Simulation summary

We ran DFT-PBEsol on SrAg2Tl (Pmma) and found that its λ⟨ω²⟩ is 27 meV² and its logarithmic average phonon frequency ω_log is 7.0 meV.

We ran DFT-PBEsol on Ti2Ag (I4/mmm) and found that its λ⟨ω²⟩ is 157 meV² and its logarithmic average phonon frequency ω_log is 16.4 meV.

When ZrW2 (Fd-3m) is calculated with DFT-PBEsol, the λ⟨ω²⟩ is 79 meV² and the logarithmic average phonon frequency ω_log is 17.5 meV.

We ran DFT-PBEsol on Ac2AgGa7 (P-4m2) and found that its λ⟨ω²⟩ is 52 meV² and its logarithmic average phonon frequency ω_log is 9.5 meV.